DFT results

formula & symmetry & theory & electron m* (∥ b) [m_0] & electron effective mass along c [m_0] & m$_e$* along a [m_0] \\
\hline
NiTeO$_4$ & Imma, No. 74 & r2SCAN+U & 0.42 & 0.66 & 0.80 \\